Calculated properties

| Crystal | Symmetry | Theory | Result |
|---|---|---|---|
| Ba5Gd8Zn4O21 | I4/m | DFT-r2SCAN | average volume of barium atoms by Bader partitioning 23.5 Å³; average volume of gadolinium atoms by Bader partitioning 14.1 Å³; average volume of zinc atoms by Bader partitioning 9.6 Å³; average volume of oxygen atoms by Bader partitioning 13.7 Å³ |
| BaGeMoO5 | C2/c | r2SCAN+U | enthalpy of formation -2.4 eV/atom |